{"formula": "TlH2PO4", "sg": "P2_1/c", "case": "valence-band holes", "xc": "r2SCAN with spin–orbit coupling", "Seebeck coefficient at 300 K and a carrier concentration of 1e+18 cm⁻³ [uV/K]": 640, "Seebeck coefficient at 300 K and a carrier concentration of 1e+19 cm⁻³ [uV/K]": 442, "Seebeck coefficient at 300 K and a carrier concentration of 1e+20 cm⁻³ [uV/K]": 250, "Seebeck coefficient at 300 K and a carrier concentration of 1e+21 cm⁻³ [uV/K]": 100}
{"formula": "V12WGe3", "sg": "Pmmm", "xc": "r²SCAN", "unscreened free-electron (Drude) plasma energy [eV]": 2.25, "lowest of the three principal unscreened plasma energies [eV]": 2.13, "lowest bulk plasmon energy [eV]": 21.30, "−ε′/ε″ (633 nm)": 0.11, "solar absorptivity of the opaque material [%]": 36, "visible light transmittance of a 10 nm film [%]": 16}
{"formula": "Pt2HfO6", "sg": "Pmn21", "xc": "r²SCAN", "modulus of elasticity in shear [GPa]": 99, "Young's modulus (Y) [GPa]": 260}
{"formula": "FeGaF6", "sg": "R-3", "case": "temperature: 300", "xc": "r2SCAN+U", "remark": "without scattering by spins", "lattice thermal conductivity along the most conductive direction at 300 K (BTE, r2SCAN+U) [W/mK]": 11.31, "r2SCAN+U BTE mean phonon thermal conductivity at 300 K neglecting phonon-isotope scattering [W/mK]": 8.89, "κ_L along a at 300 K (BTE, r2SCAN+U) [W/mK]": 7.66, "b-axis lattice thermal conductivity κ_l at T = 300 K from Boltzmann transport theory at the r²SCAN+U level [W/mK]": 7.66, "c-axis lattice thermal conductivity at 300 K from the Boltzmann transport equation with r2SCAN+U [W/mK]": 11.31}
{"formula": "SrLa2O4", "sg": "Fd-3m", "case": "valence-band holes", "xc": "HSE06 with spin–orbit coupling", "Seebeck coefficient at 600 K and a carrier concentration of 1e+18 cm⁻³ [uV/K]": 850, "Seebeck coefficient at 600 K and a carrier concentration of 1e+19 cm⁻³ [uV/K]": 652, "Seebeck coefficient at 600 K and a carrier concentration of 1e+20 cm⁻³ [uV/K]": 454, "Seebeck coefficient at 600 K and a carrier concentration of 1e+21 cm⁻³ [uV/K]": 257}
{"formula": "Ca4LaO(BO3)3", "sg": "Cm", "xc": "r²SCAN", "isotropic shear modulus [GPa]": 41.5, "isotropic Young's modulus [GPa]": 110, "C11 [GPa]": 160, "C12 [GPa]": 68.7, "C44 [GPa]": 33.5, "C66 [GPa]": 49.2}
{"formula": "La2AgGa7", "sg": "P4mm", "xc": "r²SCAN", "La-5d N(E_F) per eV per La atom": 0.34, "La-4f N(E_F) per eV per La atom": 0.10, "Ag-4d N(E_F) per eV per Ag atom": 0.059, "Ga-4s N(E_F) per eV per Ga atom": 0.046, "Ga-4p N(E_F) per eV per Ga atom": 0.17}
{"formula": "Gd3Si5 deposited on Ge (100)", "xc": "r2SCAN with HSE06 band edges", "remark": "4f levels left out", "E_c − E_F at the interface [eV]": 0.195, "E_F − E_v at the interface [eV]": 0.458}